Calculated properties

When O vacancy in BaSnSi3O9 [P-6c2] (site 6k at 0.42 0.28 0.25) is calculated with r2SCAN with HSE06 band edges (remark: further charges may be stable), the zero phonon line (electron capture at charge +2) is 3.03 eV, the relaxation energy (electron capture at charge +2) is 2.02 eV, the mean phonon energy (electron capture at charge +2) is 37 meV, the lower bound on the Huang Rhys factor (electron capture at charge +2) is 54.2, the classical barrier to nonradiative capture (electron capture at charge +2) is 0.13 eV and the emission peak if radiative (electron capture at charge +2) is 1.01 eV.

We ran r2SCAN with HSE06 band edges on Cr on Ga's site in Ga4SnO7 [Pmn21] (site 4b at 0.24 0.68 0.02) (remark: further charges may be stable) and found that its zero phonon line (electron capture at charge +1) is 2.34 eV, its relaxation energy (electron capture at charge +1) is 1.44 eV, its mean phonon energy (electron capture at charge +1) is 60 meV, its classical barrier to nonradiative capture (electron capture at charge +1) is 0.14 eV, its emission peak if radiative (electron capture at charge +1) is 0.90 eV and its emission width at 300 K (electron capture at charge +1) is 0.76 eV.

We ran r2SCAN+rVV10 with HSE06 band edges on a P-site vacancy (V$_{P}$) in AgBiP$_{2}$S$_{6}$ [P$\bar{1}$, No. 2] (2i site at (0.06, 0.39, 0.93)) (remark: further charges may be stable) and found that its zero phonon line (electron capture at charge 0) is 1.31 eV, its relaxation energy (electron capture at charge 0) is 0.63 eV, its mean phonon energy (electron capture at charge 0) is 28 meV, its lower bound on the Huang Rhys factor (electron capture at charge 0) is 22.3, its classical barrier to nonradiative capture (electron capture at charge 0) is 0.18 eV and its emission peak if radiative (electron capture at charge 0) is 0.68 eV.

When interstitial N (N$_{i}$) in CdGeN$_{2}$ (cadmium germanium nitride) [I$\bar{4}$2d, No. 122] is calculated with r2SCAN with HSE06 band edges (remark: further charges may be stable), the zero phonon line (hole capture at charge +1) is 1.02 eV, the relaxation energy (hole capture at charge +1) is 0.57 eV, the mean phonon energy (hole capture at charge +1) is 110 meV and the lower bound on the Huang Rhys factor (hole capture at charge +1) is 5.2.

When a Sr-site vacancy (V$_{Sr}$) in Sr$_{2}$ZnO$_{3}$ [Pnma, No. 62] (on the 4c site with fractional coordinates (0.22, 0.25, 0.95)) is calculated with r2SCAN with HSE06 band edges, the zero phonon line (electron capture at charge -1) is 3.07 eV, the relaxation energy (electron capture at charge -1) is 0.90 eV, the mean phonon energy (electron capture at charge -1) is 46 meV, the lower bound on the Huang Rhys factor (electron capture at charge -1) is 19.5, the classical barrier to nonradiative capture (electron capture at charge -1) is 1.30 eV and the emission peak if radiative (electron capture at charge -1) is 2.17 eV.

When B vacancy in beta-B2O3 [Cmc21] is calculated with r2SCAN with HSE06 band edges, the zero phonon line (electron capture at charge -2) is 5.70 eV, the relaxation energy (electron capture at charge -2) is 1.56 eV, the mean phonon energy (electron capture at charge -2) is 128 meV, the lower bound on the Huang Rhys factor (electron capture at charge -2) is 12.2, the classical barrier to nonradiative capture (electron capture at charge -2) is 2.76 eV and the emission peak if radiative (electron capture at charge -2) is 4.15 eV.

When Te on Y's site in Y6TeO12 [R-3] is calculated with r2SCAN with HSE06 band edges (remark: further charges may be stable), the zero phonon line (electron capture at charge +2) is 3.26 eV, the relaxation energy (electron capture at charge +2) is 1.10 eV, the mean phonon energy (electron capture at charge +2) is 69 meV, the lower bound on the Huang Rhys factor (electron capture at charge +2) is 15.9, the classical barrier to nonradiative capture (electron capture at charge +2) is 1.06 eV and the emission peak if radiative (electron capture at charge +2) is 2.16 eV.

We ran r2SCAN with HSE06 band edges on Ba on the Mg site (Ba$_{Mg}$) in BaMgO$_{2}$ [Cmcm, No. 63] and found that its zero phonon line (electron capture at charge +1) is 3.45 eV, its relaxation energy (electron capture at charge +1) is 0.85 eV, its mean phonon energy (electron capture at charge +1) is 48 meV, its lower bound on the Huang Rhys factor (electron capture at charge +1) is 17.5, its classical barrier to nonradiative capture (electron capture at charge +1) is 2.00 eV and its emission peak if radiative (electron capture at charge +1) is 2.60 eV.

When Ru substituting for Si (Ru$_{Si}$) in 3C-carborundum is calculated with r2SCAN with HSE06 band edges, the zero phonon line (electron capture at charge +1) is 1.19 eV, the relaxation energy (electron capture at charge +1) is 0.24 eV, the mean phonon energy (electron capture at charge +1) is 86 meV, the lower bound on the Huang Rhys factor (electron capture at charge +1) is 2.8, the classical barrier to nonradiative capture (electron capture at charge +1) is 0.96 eV and the emission peak if radiative (electron capture at charge +1) is 0.96 eV.

We ran r2SCAN with HSE06 band edges on Si substituting for Ga (Si$_{Ga}$) in RbGaCr$_{2}$O$_{8}$ [C2/m, No. 12] (remark: further charges may be stable) and found that its zero phonon line (hole capture at charge 0) is 2.52 eV, its relaxation energy (hole capture at charge 0) is 0.73 eV, its mean phonon energy (hole capture at charge 0) is 94 meV, its lower bound on the Huang Rhys factor (hole capture at charge 0) is 7.7, its classical barrier to nonradiative capture (hole capture at charge 0) is 1.10 eV and its emission peak if radiative (hole capture at charge 0) is 1.79 eV.

We ran r2SCAN+rVV10 with HSE06 band edges on a S-site vacancy (V$_{S}$) in ordered MgTe$_{0.25}$Se$_{0.5}$S$_{0.25}$ [P$\bar{4}$m2, No. 115] and found that its zero phonon line (electron capture at charge +1) is 1.66 eV, its relaxation energy (electron capture at charge +1) is 0.89 eV, its mean phonon energy (electron capture at charge +1) is 22 meV, its lower bound on the Huang Rhys factor (electron capture at charge +1) is 40.1, its classical barrier to nonradiative capture (electron capture at charge +1) is 0.17 eV and its emission peak if radiative (electron capture at charge +1) is 0.78 eV.

We ran r2SCAN with HSE06 band edges on an O-site vacancy (V$_{O}$) in barytocalcite Ba$_{0.5}$Ca$_{0.5}$CO$_{3}$ (crystallographic site 4f, (x, y, z) = (0.35, 0.54, 0.11)) and found that its zero phonon line (electron capture at charge +1) is 4.37 eV, its relaxation energy (electron capture at charge +1) is 1.82 eV, its mean phonon energy (electron capture at charge +1) is 104 meV, its classical barrier to nonradiative capture (electron capture at charge +1) is 0.89 eV, its emission peak if radiative (electron capture at charge +1) is 2.55 eV and its emission width at 300 K (electron capture at charge +1) is 1.04 eV.